First-principles data

Calculations on K₂SrAsS₄ (P1) with HSE06 hybrid DFT yield a theoretical band gap of 2.64 eV.
Calculations on the (11-20) surface of YMgAl (P63/mmc) with DFT (PBEsol) yield a surface energy of 1.15 J/m2.
Calculations on TaIrSi (F4̄3m) with mBJ yield a hole mass (harmonic mean over directions) of 0.698 m_e.
Calculations on PdCu₈ (I4/mmm) (under uniaxial strain of +2.4% in the [001] direction) with r2SCAN meta-GGA yield an energy relative to the unstrained cell of 1.595 meV/atom and a uniaxial stress, positive in tension of 2.220 GPa.
With r2SCAN meta-GGA, we obtain for Mg₃CuZn₈ (R3m) a plasma frequency of 5.97 eV, a rms Fermi velocity of 9.73 ×10⁵ m/s, a resistivity times mean free path of 14.2 ×10⁻¹⁶ Ω m², a lowest plasma frequency of 5.93 eV, a highest plasma frequency of 6.04 eV and a resistivity times mean free path along best axis of 13.8 ×10⁻¹⁶ Ω m².
With r2SCAN meta-GGA, we obtain for MgCu2-type CaAl₂ a reflectance (450 nm) of 62 %, a reflectance (550 nm) of 49 %, a reflectance (633 nm) of 58 % and a reflectance (650 nm) of 60 %.
With r2SCAN meta-GGA, we obtain for CuGeAs₂ (I4̄2d) an absorption of a small sphere in water (400 to 700 nm) of 15 μm²/μm³ and an absorption of a small sphere in water (700 to 1350 nm) of 13 μm²/μm³.
Calculations on MnRh₂Ga (Fm3̄m) with AM05 (remark: doubtful: it includes the strain energy of another functional's geometry) yield a formation energy of -0.49 eV/atom.
Calculations on BaSrGeSe4 (Pm) with DFT (PBEsol) yield a volume of 28.9 Å³/atom.
Calculations on hole carriers in Bi₂MgHfO₆ (R3) with r²SCAN+SOC yield a Seebeck coefficient at 600 K (doping 1e+18 per cm³) of 844 μV/K, a Seebeck coefficient at 600 K (doping 1e+19 per cm³) of 645 μV/K, a Seebeck coefficient at 600 K (doping 1e+20 per cm³) of 447 μV/K and a Seebeck coefficient at 600 K (doping 1e+21 per cm³) of 247 μV/K.
With r2SCAN meta-GGA, we obtain for Ca₂Mg₂AsS₂Cl (Imm2) a density of 2.882 g/cm³, a mean distance to the nearest neighbour of 2.671 Å, a lattice constant a of 5.479 Å, a lattice constant b of 5.689 Å, a lattice constant c of 11.21 Å and a mean distance from the S site to its 6 nearest neighbours of 2.799 Å.
With r²SCAN+rVV10, we obtain for V₄S₉Br₄ (P4/nmm) a field gradient Vzz (V) of -2.56 ×10²¹ V/m², a field gradient's asymmetry (V) of 0.43, a quadrupole coupling size (V) of 3.22 MHz, a highest NQR line (V) of 0.678 MHz, a field gradient Vzz (Br) of -26.6 ×10²¹ V/m² and a field gradient's asymmetry (Br) of 0.36.